crystal; space group; system; method; remark; result
chromic iodide; R-3; -; r2SCAN+U+rVV10; -; nearest neighbours (Cr–I) 2.74 Å
(021)-oriented strontium tetrafluoroberyllate surface; P21/c; -; r2SCAN; -; surface energy 0.5 J/m²
ordered Mg0.2Zn0.8O; P3m1; v_{O}, 1b site (1/3, 2/3, 0.82); r2SCAN with HSE06 band edges; further charges may be stable; "zero phonon line (electron capture at charge +1) 1.41 eV; relaxation energy (electron capture at charge +1) 1.01 eV; mean phonon energy (electron capture at charge +1) 35 meV; lower bound on the Huang Rhys factor (electron capture at charge +1) 28.5; classical barrier to nonradiative capture (electron capture at charge +1) 0.04 eV"
V4ZnC2P; P-6m2; -; PET-OMAD-S (machine-learned potential); -; bulk modulus 178 GPa
Ca2BiF; P21/c; -; r2SCAN+rVV10; -; "hole mass (along c) 0.30 m_e; hole mass (along b) 0.53 m_e; hole mass (normal to the bc plane) 46 m_e"
CrTeSe; P3m1; -; r2SCAN+rVV10; -; "magnetisation 0.41 T; spin polarisation at Fermi level 37 %"
Ni7PdSi8; P-1; (-111) surface; RPBE; -; adsorption energy of whole N2 in RPBE -0.20 eV
ordered Rb0.5Na0.5Li3SiO4; C2/m; -; r2SCAN; -; bulk modulus 72 GPa
Ni4RhTa; F-43m; biaxial ε_∥ = +1.5%, (001) plane; SevenNet-0 (machine-learned potential); -; lowest optical phonon at the zone centre (negative if imaginary) -39.51 cm⁻¹
CrVNb3N5; R3m; -; PBEsol; -; formation energy -1.0 eV per atom
PtRh3Co; Cmcm; -; r2SCAN; -; "states at Fermi level with spin-orbit coupling 1.27 per eV per atom; cohesive energy with spin-orbit coupling 5.11 eV/atom"
Al3NiSc2; P63/mmc; -; r2SCAN; -; states at the Fermi level 0.67 per eV per atom
β-Sn; I41/amd; -; LDA; -; "density of states within about 0.2 eV of the Fermi level 0.489 states/eV per atom; mean Fermi velocity 12.45 10⁵ m/s"
Au2Mg3Ca; Pmc21; -; r2SCAN; -; "colour CIELAB (L*) 87; colour CIELAB (a*) 0.00; colour CIELAB (b*) 0.00; colour CIELAB (C*) 0.00"
RhMgAsO6; P-31c; -; r2SCAN; -; mean electron effective mass 4.70 electron masses
Nd3LaO6; R-3; -; HSE06; 4f levels left out; calculated least direct gap 5.02 eV
Pd6RhFe; P4/mmm; -; r2SCAN; -; "absorption of a small sphere in water (400 to 700 nm) 12 μm²/μm³; absorption of a small sphere in water (700 to 1350 nm) 3.2 μm²/μm³"
VWMo3; Cmcm; -; r2SCAN; -; "unscreened plasma energy of free electrons 6.47 eV; least unscreened plasma energy over polarisations 6.21 eV; lowest plasmon 11.03 eV; plasmonic quality −ε1/ε2 at 633 nm 0.03; sunlight absorbed by an opaque piece 35 %; daylight through a 10 nm film 15 %"
Ti2ZrO6; Cm; -; r2SCAN; signs depend on the cell's orientation; "electrons' part of the Pockels coefficient (r42) 1.05 pm/V; electrons' part of the Pockels coefficient (r11) 1.08 pm/V; electrons' part of the Pockels coefficient (r23) 0.97 pm/V; electrons' part of the Pockels coefficient (r33) 0.43 pm/V; electrons' part of the Pockels coefficient (r31) -0.08 pm/V; electrons' part of the Pockels coefficient (r62) 0.10 pm/V"
AgTlSe; Pnma; -; r2SCAN + SOC; The undoped crystal's own electrons and holes change the coefficient by 10 μV/K or more up to 10¹⁸ per cm³ at 600 K and up to 10¹⁹ at 900 K, and the second set's often at heavier doping and lower temperature too. Those values, of which some even have their sign reversed, hang on the gap, and on giving electrons and holes the same relaxation time. r2SCAN usually makes a gap too narrow. HSE06 gives these bands a gap of 0.99 eV; "undoped carriers of each sign (600 K) 4.9e+16 per cm³; undoped carriers of each sign (900 K) 1.3e+18 per cm³"
ordered Hg0.25Zn0.75Se0.25Te0.75; P3m1; -; PET-OMat-S (machine-learned potential); -; lowest optical phonon at the zone centre (negative if imaginary) 20.62 cm⁻¹
Cr4AlCuTe8; F-43m; -; r2SCAN+rVV10; -; "field gradient Vzz (Cu) 0.062 ×10²¹ V/m²; field gradient's asymmetry (Cu) 0.00; quadrupole coupling size (Cu) 0.329 MHz; highest NQR line (Cu) 0.164 MHz; field gradient Vzz (Al) 0.006 ×10²¹ V/m²; field gradient's asymmetry (Al) 0.00"
YAG (yttrium aluminium garnet); Ia-3d; Al_{Y}; HSE06; -; "transition level above valence band (+2/+1) 0.34 eV; transition level below conduction band (+2/+1) 5.91 eV; transition level above valence band (+1/0) 0.86 eV; transition level below conduction band (+1/0) 5.39 eV"
cadmium dibromide; P63mc; n-type conduction; HSE06 + SOC; -; "highest power factor over relaxation time (300 K) 2.1 ×10¹⁰ W/(m K² s); highest power factor over relaxation time (600 K) 6.0 ×10¹⁰ W/(m K² s); highest power factor over relaxation time (900 K) 11 ×10¹⁰ W/(m K² s)"